| compound | symmetry | system | functional | remark | result |
|---|---|---|---|---|---|
| LaPtAuGa2 | P4/nmm | - | LDA | - | electronic density of states near the Fermi level (within about 0.2 eV) 0.537 states/eV per atom |
| CoTeO4 | P21/c, no. 14 | - | r2SCAN | - | ΔEf -1.16 eV/atom |
| MgMn3SeTe3 | C2, no. 5 | - | HSE06 | doubtful: it includes the strain energy of another functional's geometry | ΔEf -0.83 eV/atom |
| SmBiW2O9 | Pnma, no. 62 | - | r2SCAN | 4f levels left out | E_hull 4 meV atom⁻¹; volumetric mass density 7.85 g/cm³; formation energy with SOC -2.455 eV/atom |
| Ba2Ni2In | R-3m, no. 166 | 1 GPa | PBEsol | - | lattice parameter along the a axis 4.391 Å; c-axis lattice parameter 27.43 Å; volumetric mass density 5.511 g/cm³; nearest-neighbor distance averaged over all atoms 2.694 Å; minimum first-shell coordination distance d_min of Ni 2.567 Å; maximum distance from Ni to its first-shell neighbors 2.885 Å |
| C11H9F3N4O2 | P-1 | - | r²SCAN+rVV10 | - | E_hull 373 meV atom⁻¹; cohesive energy Ec 4.90 eV/atom; volumetric mass density 1.73 g/cm³ |
| GaB2P2Sb | P3m1, no. 156 | - | MS2 | doubtful: it includes the strain energy of another functional's geometry | ΔEf 0.02 eV/atom |
| BiBeF5 | C2/c, no. 15 | - | r2SCAN | - | volume 16.0 Å3/atom |
| HfTe2 | P-3m1, no. 164 | - | PBEsol | - | volume 28.6 Å3/atom |
| TiVSe3 | R-3 | - | r2SCAN | - | first-order pressure coefficient of the electronic gap -39.9 meV/GPa; computed V(dE_g/dV) 2.91 eV; computed volume deformation potential of the minimum direct band gap 2.74 eV; log-log slope of magnetic moment versus volume 0.85; bulk modulus B 72.8 GPa |
| CdVO3 | Pnma | - | r²SCAN+U | - | electron effective mass along [010] 1.3 mₑ; electron effective mass along c 2.9 mₑ |
| Zr2PtGa2 | P4/mbm, no. 127 | - | r2SCAN | - | per-atom electron population of the occupied Zr(4d) states 3.0; DOS-weighted average of E − EF over occupied Zr 4d states -2.01 eV; per-atom electron population of the occupied Pt(5d) states 8.8; DOS-weighted average of E − EF over occupied Pt 5d states -3.65 eV; per-atom electron population of the occupied Ga(4s) states 1.1; DOS-weighted average of E − EF over occupied Ga 4s states -7.13 eV |
| ZrAl4C4 | P-3m1, no. 164 | - | r2SCAN | - | fraction of the positive contribution to thermal expansion canceled by modes with negative Grüneisen parameters at room temperature (r2SCAN) 0.00 %; mean linear thermal expansion coefficient at room temperature within the full quasi-harmonic approximation (r2SCAN) 5.9 ppm/°C |
| Rb2SrThS4 | P2/m | self-trapped hole | r²SCAN+rVV10 | - | polaron self-trapping energy 0.19 eV; level position above the VBM 0.79 eV; strain energy of the distorted lattice 0.60 eV |
| Ca2CuF6 | Cmce, no. 64 | - | r2SCAN | - | first-neighbor distance r(Cu–F) 1.89 Å; first-neighbor distance r(Ca–F) 2.31 Å |
| ScAg2Al | Fm-3m, no. 225 | - | r2SCAN | - | per-atom electron population of the occupied Sc(3d) states 2.0; DOS-weighted average of E − EF over occupied Sc 3d states -2.06 eV; per-atom electron population of the occupied Ag(4d) states 9.7; DOS-weighted average of E − EF over occupied Ag 4d states -5.52 eV; per-atom electron population of the occupied Al(3p) states 2.9; DOS-weighted average of E − EF over occupied Al 3p states -2.79 eV |
| ScCdPd4 | F-43m, no. 216 | - | r2SCAN | - | lowest zone-center optical phonon frequency (negative if imaginary) -43.52 cm-1 |
| Pd2PtAg | R-3m, no. 166 | - | r2SCAN | - | partial DOS of Pd 4d states at EF per eV and Pd atom 1.09; partial DOS of Pt 5d states at EF per eV and Pt atom 1.39; partial DOS of Ag 4d states at EF per eV and Ag atom 0.079 |
| K3Sm2TbTe6 | C2/m, no. 12 | - | HSE06 | 4f levels left out | computed Eg^dir 2.51 eV; computed SOC-corrected band gap 1.57 eV; computed lowest direct energy gap with spin–orbit effects 2.38 eV |
| Mg2(O2)F5 | Cmmm | - | r2SCAN | - | elastic stiffness C44 23.8 GPa; elastic stiffness C55 33.5 GPa; elastic stiffness C66 8.3 GPa |
| Ba4Ag4Si2Te9 | Pbam, no. 55 | - | r²SCAN+rVV10 | - | E_hull 0.0 meV atom⁻¹; cohesive energy Ec 3.83 eV/atom; volumetric mass density 6.01 g/cm³; formation energy with SOC -0.995 eV/atom |
| YI3 | R-3c | - | HSE06 | - | computed Eg^dir 3.60 eV |
| Sr2YTaO6 | P21/c | Ta vacancy, in the growth that favours it most | r²SCAN with HSE06 band edges | - | ΔEf(q = -5) with the Fermi energy at the VBM 18.84 eV |
| NiCu5Ga2 | P4/mmm, no. 123 | - | r2SCAN | - | average Bader volume of Ni 12.0 Å³; average Bader volume of Cu 11.7 Å³; average Bader volume of Ga 12.4 Å³ |
| SrPuRuO6 | P-31c, no. 163 | - | r²SCAN+U | - | average Bader volume of Sr 17.8 Å³; average Bader volume of Pu 15.2 Å³; average Bader volume of Ru 10.0 Å³; average Bader volume of O 15.4 Å³ |
| La2AgZn4In3 | P-4m2 | - | r2SCAN | - | lightness (L*) 79; CIELAB a* 0.00; CIELAB yellow-blue coordinate b* 5; C*ab 5 |
| ZrNi2Ge3 | I4/mmm, no. 139 | - | r2SCAN | - | interband contribution to ε2 at 0.5 eV 42; interband contribution to ε2 at 0.75 eV 28; interband contribution to ε2 at 1 eV 25; interband contribution to ε2 at 1.25 eV 23; interband contribution to ε2 at 1.5 eV 28; interband contribution to ε2 at 2 eV 24 |
| CaYNi4In2 | Pmm2, no. 25 | - | r2SCAN | - | distance between nearest nickel atoms 2.47 Å; first-neighbor distance r(Ni–In) 2.62 Å; first-neighbor distance r(Y–Ni) 2.64 Å; first-neighbor distance r(Ca–Ni) 2.71 Å |
| BSe | P-3m1 | - | rev-vdW-DF2 | - | energy relative to the R-3m phase 3.32 meV atom⁻¹ |
| YAl2N3 | Cmc21, no. 36 | hole carriers | HSE06+SOC | - | thermopower at 600 K for a doping level of 1e+18 cm⁻³ 673 uV/K; thermopower at 600 K for a doping level of 1e+19 cm⁻³ 475 uV/K; thermopower at 600 K for a doping level of 1e+20 cm⁻³ 287 uV/K; thermopower at 600 K for a doping level of 1e+21 cm⁻³ 140 uV/K |
| K5CuO2(CO3) | Aem2, no. 39 | - | HSE06 | - | computed band gap Eg 2.63 eV |
| Ba3Ga2Sb4 | C2/m, no. 12 | - | HSE06 | - | computed band gap Eg 0.00 eV |